| Crystal | Space group | Case | Method | Remark | Result |
|---|---|---|---|---|---|
| PtPdLaGe2 | P4/nmm, No. 129 | - | r2SCAN | - | N(E_F) 0.50 per eV per atom |
| Ba4P2O | Cmce, No. 64 | - | r2SCAN | - | theoretical E_g 1.28 eV |
| In3GaP4 | R3m | Si substituting for P (site 4 of 8), 1 in 24 | HSE06 | - | substitution energy E_sub 2.18 eV |
| CuSrLiF6 | P312, No. 149 | +2.25% uniaxial strain along [1-100] | mBEEF | - | net magnetization 0.22 Bohr magnetons per atom |
| HoVO3 | Pnma | - | r²SCAN+U | - | calculated density 7.91 g cm⁻³ |
| zircon-type TaBO4(110) deposited on tetragonal Ba2ZrO4(001) | - | - | r²SCAN+rVV10 with HSE06 band edges | - | valence band offset (TaBO4 relative to Ba2ZrO4) -3.83 eV; conduction band offset (TaBO4 relative to Ba2ZrO4) -3.15 eV |
| Ga3CuAs2Te2 | P-4m2, No. 115 | +1% biaxial strain in the (110) plane | GAM | - | min. optical phonon freq. at Γ (imag. as negative) 44.18 cm^-1 |
| Pr2SiO4CN2 | P-1, No. 2 | (001) surface plane, ON termination above Pr, from the bulk band edges | HSE06 | 4f levels left out | E_vac − E_CBM 0.97 eV |